| formula | space group | functional | remark | result |
|---|---|---|---|---|
| γ-Bi<sub>2</sub>MoO<sub>6</sub> | - | r2SCANh | - | volume of the unit cell 500.0 Å³; number of formula units Z 4 |
| ReB2 | R-3m | BEEF-vdW | - | volume of the conventional unit cell (hexagonal axes) 162.3 Å³; number of formula units Z 6; volume per atom 9.019 Å³ |
| Sc3Fe7B2 | R-3m | DFT (r2SCAN) | - | unit-cell volume (hexagonal axes, Z = 3) 457.2 Å³ |
| Sb2(SeO3)3 | P21/c | hybrid DFT (HSE06) | - | unit-cell volume (56 atoms) 1002 Å³ |
| RbCuPS<sub>4</sub> | #140 | r2SCAN+rVV10 | - | unit cell volume (28 atoms) 790.2 Å³ |
| AlGa2B3N6 | P31m | DFT (PBEsol) | - | volume of the conventional unit cell (Z = 1) 101.2 Å³; volume per atom 8.429 Å³ |
| Cs<sub>2</sub>CdFeO<sub>4</sub> | #82 | r2SCAN+U | - | unit cell volume (Z = 2) 309.0 Å³ |
| TiIrAl<sub>3</sub> | #156 | DFT (PBEsol) | - | cell volume 83.51 Å³; number of formula units Z 1 |
| Ni<sub>3</sub>CoSn<sub>3</sub> | #8 | DFT (PBEsol) | - | unit cell volume (Z = 2) 219.3 Å³ |
| MgHg<sub>2</sub>ZnTe<sub>4</sub> | #115 | r2SCAN+rVV10+SOC | - | volume of the unit cell 259.6 Å³; number of formula units Z 1; volume per atom 32.46 Å³ |
| LuGa<sub>3</sub>Al<sub>2</sub>P<sub>6</sub> | #156 | DFT (r2SCAN) | - | unit cell volume (Z = 1) 260.3 Å³ |
| ScPdNiGa | #186 | PET-OMat-S (machine-learned potential) | - | unit cell volume 128.0 Å³; number of formula units Z 2; volume per atom 16.00 Å³ |
| ScNbB4 | P6/mmm | DFT (r2SCAN) | - | unit cell volume (Z = 3) 170.3 Å³; volume per atom 9.460 Å³ |
| Ag4SnSiS6 | Cm | hybrid DFT (HSE06) | - | cell volume (24 atoms) 553.0 Å³ |
| YTaReZn | #216 | DFT (PBE) | - | unit cell volume 295.1 Å³; number of formula units Z 4; volume per atom 18.45 Å³ |
| V<sub>3</sub>Ag | #129 | DFT (r2SCAN) | - | conventional cell volume (Z = 2) 117.8 Å³ |
| Cs<sub>2</sub>Te (dicesium telluride) | #194 | DFT (r2SCAN) | - | unit cell volume (6 atoms) 293.5 Å³ |
| Ga2AlSbAs2 | Cm | DFT (PBEsol) | - | cell volume V (12 atoms) 297.5 Å³ |
| Ti5AlSb2 | I4/mcm | DFT (r2SCAN) | - | cell volume V 569.7 Å³; number of formula units Z 4 |
| V<sub>2</sub>NiSi | #123 | DFT (r2SCAN) | - | cell volume V (4 atoms) 48.72 Å³ |
| Zr<sub>2</sub>HfO<sub>6</sub> | #139 | DFT (r2SCAN) | - | volume of the unit cell 195.8 Å³; number of atoms in the cell 18; volume per atom 10.88 Å³ |
| ZrPtGa | #189 | DFT (r2SCAN) | - | unit-cell volume (Z = 3) 158.4 Å³ |
| MoSe<sub>3</sub> (molybdenum triselenide) | #14 | hybrid DFT (HSE06) | - | volume of the unit cell 717.0 Å³; number of atoms in the cell 32 |
| Li3CuU2Se6 | P-1 | DFT (r2SCAN) | - | unit-cell volume 563.3 Å³; number of formula units Z 2 |
| Tb<sub>4</sub>C<sub>2</sub>N | #166 | DFT (r2SCAN) | - | cell volume V (hexagonal axes, 21 atoms) 409.9 Å³ |
| Nb<sub>3</sub>TiO<sub>8</sub> | #21 | SevenNet-0 (machine-learned potential) | doubtful: it relaxed to a cell whose proportions differ from the given one's by over 8% | volume of the conventional unit cell (Z = 2) 309.2 Å³; volume per atom 12.88 Å³ |
| Na<sub>2</sub>SO<sub>3</sub> (disodium sulfite) | #147 | revTPSS | - | conventional cell volume (Z = 2) 161.5 Å³ |
| Li2BeGe | F-43m | hybrid DFT (HSE06) | - | conventional cell volume (Z = 4) 194.4 Å³ |
| Fe<sub>3</sub>Ga<sub>2</sub>Si<sub>4</sub> | #63 | hybrid DFT (HSE06) | - | volume of the unit cell 435.5 Å³; number of formula units Z 4 |
| Pd<sub>2</sub>CuAu | #123 | PET-OMat-S (machine-learned potential) | - | unit cell volume 60.34 Å³; number of formula units Z 1 |
| LaCrGe2 | Cmcm | DFT (PBE) | - | conventional cell volume 348.5 Å³; number of formula units Z 4 |
| CdZnSSe | Pmm2 | DFT (PBEsol) | - | cell volume V 93.91 Å³; number of formula units Z 1 |